When KCuZrSe₃ (Cmcm) is calculated with HSE06, the cell volume V (Z = 4) is 589.7 Å³ and the volume per atom is 24.57 Å³.
We ran PBE on Pd₅Sn₃ (Cmcm) and found that its cell volume V is 579.8 Å³ and its number of formula units Z is 4.
We ran r2SCAN on IrP3H6 (R32) and found that its cell volume V (hexagonal axes) is 651.6 Å³ and its number of atoms in the cell is 60.
We ran PBEsol on Y₂AuIn (P4/mmm) and found that its cell volume V (Z = 1) is 96.14 Å³.
We ran r2SCAN on Pb3C2Ge (Imm2) and found that its cell volume V (12 atoms) is 271.4 Å³.
When Mg₃Cu₂ (P3̄m1) is calculated with PET-MAD-S 1.6 (machine-learned potential), the cell volume V is 89.61 Å³ and the number of atoms in the cell is 5.
When CsNa3O2 (R3m) is calculated with r2SCAN, the cell volume V (hexagonal axes) is 345.6 Å³ and the number of atoms in the cell is 18.
We ran r2SCAN on Pd₃MnPtNi₇ (Pmm2) and found that its cell volume V (12 atoms) is 149.5 Å³ and its volume per atom is 12.45 Å³.